When BPPd6 [P-31c] is calculated with r2SCAN, the 4d-projected local density of states at the Fermi level per eV per palladium atom is 0.31, the 2p-projected local density of states at the Fermi level per eV per boron atom is 0.28 and the 3p-projected local density of states at the Fermi level per eV per phosphorus atom is 0.67. We ran r2SCAN on HfZrZnN [Cmcm] and found that its NN Hf–N separation is 2.21 Å, its NN Zr–N separation is 2.23 Å and its NN Zn–Zn separation is 2.58 Å. When hcp zinc [P6_3/mmc] is calculated with r2SCAN, the plasma frequency ωp is 9.09 eV, the square root of the mean-square Fermi velocity is 15.6 ×10⁵ m/s, the electrical resistivity times electron MFP is 9.77 ×10⁻¹⁶ Ω m², the lowest plasma frequency ωp is 8.21 eV, the largest intraband plasma frequency is 10.63 eV and the figure of merit ρλ along the optimal transport axis is 7.53 ×10⁻¹⁶ Ω m². Measurements on Zn (P63/mmc) find a plasma energy of 10.01 eV. When Ca2ZnAsP [P21/m] is calculated with r2SCAN shifted to the HSE06 gap, the long-wavelength refractive index is 2.96, the high-frequency dielectric constant ε∞ is 8.79, the real refractive index (589 nm) is 3.59, the long-wavelength refractive-index anisotropy is 0.148, the birefringence at a wavelength of 589 nm is 0.435 and the E_onset (direct absorption, α = 1/μm) is 2.05 eV. When Ac2MgMoO6 [P-1] is calculated with r2SCAN+U shifted to the HSE06 gap, the long-wavelength refractive index is 2.17, the high-frequency dielectric constant ε∞ is 4.70, the real refractive index (589 nm) is 2.23, the long-wavelength refractive-index anisotropy is 0.070, the birefringence at a wavelength of 589 nm is 0.082 and the E_onset (direct absorption, α = 1/μm) is 3.61 eV. We ran r2SCAN with HSE06 band edges on Cu vacancy in delafossite YCuO2 [R-3m] (in the growth that favours it most) (remark: further charges may be stable) and found that its E_form at the VBM (q = -1) is 2.48 eV. We ran optB86b-vdW on Bi substituting for Zn in orthorhombic ZnSiN2 [Pna21] (1 in 8) and found that its net magnetic moment of the simulation cell (spin only) is 0.999 μ_B and its largest atomic spin magnetic moment is 0.404 μ_B. When Fe4Hf3Sn [R-3m] (same cell size and shape as Hf3Fe4Al) is calculated with rVV10, the calculated lowest direct band-gap energy E_dir is 0.157 eV. We ran r2SCAN on gallium tantalate (GaTaO4) [C2/m] and found that its single-crystal elastic constant C46 is -4.4 GPa. When InSe4SnZn [Imma] is calculated with r2SCAN+rVV10, the reflectance at 450 nm is 33 %, the reflectance at 550 nm is 29 %, the reflectance at 633 nm is 27 % and the reflectance at 650 nm is 26 %. We ran r2SCAN on As2Ga3In3Sb4 [P3m1] (same cell size and shape as In3Al3As2Sb4) and found that its lowest q = 0 optical phonon frequency ν_opt (minus sign if imaginary) is 26.43 cm⁻¹. When the V_Ba defect in Ba2GaTe5Y [Cmc2_1] (Wyck. 4a, frac. coords. 0 0.13 0.36) is calculated with DD-RSH-CAM (remark: further charges may be stable), the ε(2+/0) − Ev is 0.44 eV, the Ec − ε(2+/0) is 0.91 eV, the ε(0/2-) − Ev is 0.67 eV and the Ec − ε(0/2-) is 0.68 eV. When Ba4CaO15Ti5 [Cm] is calculated with r2SCAN, the formation energy per atom is -3.40 eV/atom. We ran r2SCAN on Au3CuLa2 [Pmm2] and found that its ρ × λ (worst axis) is 17.7 ×10⁻¹⁶ Ω m². We ran PBEsol on Ag3Zn [Pm-3m] and found that its D(E) averaged from about 0.2 eV below to about 0.2 eV above EF is 0.266 states/eV per atom and its mean Fermi speed is 11.79 10⁵ m/s. When FeLa2O6Sc [P-6m2] is calculated with SOGGA, the mean atomic volume is 17.7 Å3/atom. We ran r2SCAN+rVV10 on BNaP2Rb2 [C2/m] and found that its Vzz at the Na nucleus is 0.60 ×10²¹ V/m², its sodium electric field gradient (EFG) asymmetry parameter is 0.56, its Na NQCC (absolute value) is 1.50 MHz and its highest pure quadrupole resonance frequency of sodium is 0.789 MHz. When ErOsB4 [Pbam] is calculated with r2SCAN (remark: metallic, and in good metals electrons carry most of the heat), the B/G ratio is 1.28, the speed of sound (longitudinal) is 6.81 km/s, the speed of sound (transverse waves) is 4.21 km/s, the Debye velocity is 4.65 km/s, the Debye temperature TD is 641 K and the minimum lattice contribution to the thermal conductivity is 1.8 W/m-K. We ran SevenNet-0 (machine-learned potential) on GeK2MgSe4 [I-42m] (+1.2% (110) biaxial strain) and found that its ΔE vs. the undeformed cell is 0.946 meV atom⁻¹ and its average in-plane stress (tensile positive) is 0.442 GPa. We ran r2SCAN with HSE06 band edges on the H_i defect in BaN2O2Si2 [Pbcn] (growth conditions giving the lowest defect formation energy) and found that its E_form at the VBM (q = +1) is -1.15 eV and its E_form at the VBM (q = -1) is 5.87 eV. When Nb3Se6TaTe2Ti [P6_3/mmc] (double counting: fixed, kelvin: 600) is calculated with PBEsol+DMFT at 600 K with a fixed double counting, the percentage of magnetic-ion-derived states at the poorer edge of the DMFT gap Eg, reported as 0 if Eg is zero or set by a wide band is 0.00 %. We ran r2SCAN, at 0 K, by one route on SrBiGaTiO6 [Pm] and found that its spontaneous polarisation is 115.0 μC/cm2. We ran HSE06+D3 on AlPSiS [P3m1] and found that its mean atomic volume is 21.5 Å3/atom. When Ag5SbS4 [Immm] is calculated with r2SCAN, the hole effective mass along the a axis is 0.18 m_e, the hole effective mass along b is 0.21 m_e and the hole effective mass along c is 20 m_e.